cubic AuInSn intermetallic (#216) | GGA-PBEsol | cell volume V (12 atoms): 287.7 Å³
beta-Sn$_{3}$N$_{4}$ | GGA-PBEsol | volume of the conventional unit cell (Z = 2): 232.1 Å³ | volume per atom: 16.58 Å³
hexagonal TiVIr$_{6}$ intermetallic (#187) | LDA | unit cell volume: 109.8 Å³ | number of atoms in the cell: 8 | volume per atom: 13.72 Å³
L12 CrPt$_{3}$ (#221) | PET-OMat-S (machine-learned potential) | unit cell volume (Z = 1): 59.80 Å³ | volume per atom: 14.95 Å³
NiBO2 (I-42d) | r2SCAN+U | conventional cell volume: 127.7 Å³ | number of atoms in the cell: 16
W4Ag (Fmmm) | MACE-MPA-0 (machine-learned potential) | unit cell volume (Z = 4): 325.4 Å³
SrYCuH6 (I4mm) | r2SCANh | volume of the conventional unit cell (18 atoms): 178.9 Å³
rock-salt LaP | LDA | cell volume V: 209.4 Å³ | number of formula units Z: 4
hexagonal GaAs (gallium arsenide) (#194) | LDA | unit cell volume (Z = 2): 74.08 Å³ | volume per atom: 18.52 Å³
tetragonal Hf$_{5}$Mn$_{4}$Cu intermetallic (#123) | MACE-MPA-0 (machine-learned potential) | volume of the unit cell: 161.5 Å³ | number of atoms in the cell: 10
tetragonal Hg$_{2}$SiGeP$_{4}$ (#82) | PET-OMat-S (machine-learned potential) | unit cell volume: 358.9 Å³ | number of formula units Z: 2
tetragonal Al$_{5}$PAs$_{4}$ (#82) | GGA-PBEsol | unit cell volume: 448.0 Å³ | number of formula units Z: 2